We ran r2SCAN+U on orthorhombic CdZnNi₂F₈ [Cmmm, orthorhombic] and found that its net magnetic moment is 0.00 μB per formula unit. When orthorhombic MgB₂C₆ [Cmce, orthorhombic] is calculated with r2SCAN meta-GGA, the net magnetic moment per f.u. is 0.00 μ_B. We ran optB88-vdW on trigonal Sr₃ZrTiRuO₉ [P3m1, trigonal] (remark: another spin order may be lower) and found that its net magnetic moment is 2.00 μB/formula unit. When Ni6Si2B [P-62m] is calculated with r2SCAN meta-GGA, the magnetic moment per formula unit is 0.00 μB. We ran r2SCAN meta-GGA on cubic TaOsGe [F4̄3m, cubic] and found that its total magnetic moment is 0.00 μB/formula unit. We ran r2SCAN+rVV10 on MgCdSi2As4 [I-4] and found that its net moment is 0.00 μB/formula unit. We ran DFT (PBEsol) on tetragonal Mn₄CoAl₅ [P4/mmm, tetragonal] (remark: other calculations of this phase find no net moment) and found that its net magnetic moment is 8.90 μB per formula unit. We ran r2SCAN+U on NiMnO2 [R-3m] and found that its net magnetic moment per f.u. is 0.00 μ_B. We ran r2SCAN+rVV10 on defect chalcopyrite mercury thiogallate [I4̄, tetragonal] and found that its net moment is 0.00 μB/formula unit. We ran DFT (PBE) on FeSb [P63/mmc] (remark: not the ground state) and found that its net magnetic moment is 1.79 μB per formula unit. When trigonal Sr₂CoZnO₂S₂ [P3m1, trigonal] is calculated with r2SCAN meta-GGA (remark: other calculations of this phase find no net moment), the magnetic moment is 3.00 μB per formula unit. When hexagonal Ag₅Cd₃Al₄ [P6̄m2, hexagonal] is calculated with DFT (PBEsol), the net moment per formula unit is 0.00 μB.